MoNbCSi (P3m1), keeping the WMoCSi lattice by r²SCAN => bulk resistivity × MFP, basal plane 12.22 10⁻¹⁶ Ω m², c-axis resistivity scaling figure of merit (ρ<sub>0λ</sub>) 10.42 10⁻¹⁶ Ω m²
MoVHfC<sub>2</sub> (R3m) by PBEsol => bulk resistivity × MFP, basal plane 16.40 10⁻¹⁶ Ω m², c-axis resistivity scaling figure of merit (ρ<sub>0λ</sub>) 17.98 10⁻¹⁶ Ω m², isotropic Poisson ratio (VRH) 0.254, polycrystalline longitudinal sound velocity 6.597 km/s, polycrystalline shear wave velocity 3.791 km/s, elastic Debye temperature θ<sub>D</sub> 550.5 K
TaAl (P4/mmm) by LDA => bulk resistivity × MFP, basal plane 15.92 10⁻¹⁶ Ω m², c-axis resistivity scaling figure of merit (ρ<sub>0λ</sub>) 9.268 10⁻¹⁶ Ω m²
α-Ta, +1.5% equibiaxial strain in (001), other strain components zero by r²SCAN => bulk resistivity × MFP, basal plane 4.546 10⁻¹⁶ Ω m², c-axis resistivity scaling figure of merit (ρ<sub>0λ</sub>) 4.342 10⁻¹⁶ Ω m², total energy per atom referenced to zero strain 10.71 meV atom⁻¹, average in-plane stress (tensile positive) 6.163 GPa
TaHfN<sub>2</sub> (P-6m2) by r²SCAN => bulk resistivity × MFP, basal plane 19.82 10⁻¹⁶ Ω m², c-axis resistivity scaling figure of merit (ρ<sub>0λ</sub>) 8.200 10⁻¹⁶ Ω m²
cubic NbC, under biaxial strain of +3% in the (001) plane by PBE => bulk resistivity × MFP, basal plane 7.515 10⁻¹⁶ Ω m², c-axis resistivity scaling figure of merit (ρ<sub>0λ</sub>) 7.198 10⁻¹⁶ Ω m², total energy per atom referenced to zero strain 41.81 meV atom⁻¹, average in-plane stress (tensile positive) 18.59 GPa
Ag, under biaxial strain of +0.75% in the (001) plane by PBEsol => bulk resistivity × MFP, basal plane 8.363 10⁻¹⁶ Ω m², c-axis resistivity scaling figure of merit (ρ<sub>0λ</sub>) 8.380 10⁻¹⁶ Ω m², total energy per atom referenced to zero strain 0.019 meV atom⁻¹, average in-plane stress (tensile positive) 0.476 GPa
hcp Zr, under biaxial strain of +1% in the (0001) plane by PBEsol => bulk resistivity × MFP, basal plane 15.06 10⁻¹⁶ Ω m², c-axis resistivity scaling figure of merit (ρ<sub>0λ</sub>) 10.10 10⁻¹⁶ Ω m², total energy per atom referenced to zero strain 2.322 meV atom⁻¹, average in-plane stress (tensile positive) 1.526 GPa
AlB2-type TaB<sub>2</sub> by PBEsol => bulk resistivity × MFP, basal plane 5.777 10⁻¹⁶ Ω m², c-axis resistivity scaling figure of merit (ρ<sub>0λ</sub>) 5.560 10⁻¹⁶ Ω m²
MoWCSi (P3m1) by r²SCAN => bulk resistivity × MFP, basal plane 20.76 10⁻¹⁶ Ω m², c-axis resistivity scaling figure of merit (ρ<sub>0λ</sub>) 11.25 10⁻¹⁶ Ω m²
MoTa<sub>3</sub>C<sub>2</sub> (P3m1) by r²SCAN => bulk resistivity × MFP, basal plane 18.43 10⁻¹⁶ Ω m², c-axis resistivity scaling figure of merit (ρ<sub>0λ</sub>) 16.24 10⁻¹⁶ Ω m², isotropic Poisson ratio (VRH) 0.274, polycrystalline longitudinal sound velocity 5.859 km/s, polycrystalline shear wave velocity 3.268 km/s, elastic Debye temperature θ<sub>D</sub> 455.4 K
Pd, under biaxial strain of +2.25% in the (001) plane by PBEsol => bulk resistivity × MFP, basal plane 4.064 10⁻¹⁶ Ω m², c-axis resistivity scaling figure of merit (ρ<sub>0λ</sub>) 4.111 10⁻¹⁶ Ω m², total energy per atom referenced to zero strain 6.014 meV atom⁻¹, average in-plane stress (tensile positive) 2.576 GPa
Mo<sub>2</sub>Ti (I4/mmm) by PBE => bulk resistivity × MFP, basal plane 6.154 10⁻¹⁶ Ω m²
AlB2-type YB<sub>2</sub> by PBE => bulk resistivity × MFP, basal plane 10.47 10⁻¹⁶ Ω m², c-axis resistivity scaling figure of merit (ρ<sub>0λ</sub>) 14.42 10⁻¹⁶ Ω m²
hcp Cd, +0.8% [0001] uniaxial strain by PBE => bulk resistivity × MFP, basal plane 12.17 10⁻¹⁶ Ω m², c-axis resistivity scaling figure of merit (ρ<sub>0λ</sub>) 12.52 10⁻¹⁶ Ω m²
PtZn (P-6m2) by PBEsol => bulk resistivity × MFP, basal plane 7.542 10⁻¹⁶ Ω m², c-axis resistivity scaling figure of merit (ρ<sub>0λ</sub>) 7.090 10⁻¹⁶ Ω m²
WZrN (P3m1), keeping the ZrWC lattice by r²SCAN => bulk resistivity × MFP, basal plane 12.30 10⁻¹⁶ Ω m², c-axis resistivity scaling figure of merit (ρ<sub>0λ</sub>) 10.34 10⁻¹⁶ Ω m²
TiTaSi (P3m1) by r²SCAN => bulk resistivity × MFP, basal plane 9.404 10⁻¹⁶ Ω m², c-axis resistivity scaling figure of merit (ρ<sub>0λ</sub>) 79.06 10⁻¹⁶ Ω m²
AlCu (P3m1) by r²SCAN => bulk resistivity × MFP, basal plane 10.85 10⁻¹⁶ Ω m², c-axis resistivity scaling figure of merit (ρ<sub>0λ</sub>) 10.78 10⁻¹⁶ Ω m²
SnAgAuIn (P3m1) by PBEsol => bulk resistivity × MFP, basal plane 10.28 10⁻¹⁶ Ω m², c-axis resistivity scaling figure of merit (ρ<sub>0λ</sub>) 14.38 10⁻¹⁶ Ω m²
MoTiN (P3m1), keeping the TiMoC lattice by PBEsol => bulk resistivity × MFP, basal plane 10.89 10⁻¹⁶ Ω m², c-axis resistivity scaling figure of merit (ρ<sub>0λ</sub>) 10.17 10⁻¹⁶ Ω m²
InCuPd<sub>2</sub> (P3m1) by r²SCAN => bulk resistivity × MFP, basal plane 9.700 10⁻¹⁶ Ω m², c-axis resistivity scaling figure of merit (ρ<sub>0λ</sub>) 16.50 10⁻¹⁶ Ω m²
ZrGa3 (I4/mmm), on the lattice of TiGa3 by r²SCAN => bulk resistivity × MFP, basal plane 14.30 10⁻¹⁶ Ω m², c-axis resistivity scaling figure of merit (ρ<sub>0λ</sub>) 15.28 10⁻¹⁶ Ω m²
tr3-CaSi<sub>2</sub> by PBEsol => bulk resistivity × MFP, basal plane 38.92 10⁻¹⁶ Ω m², c-axis resistivity scaling figure of merit (ρ<sub>0λ</sub>) 34.39 10⁻¹⁶ Ω m²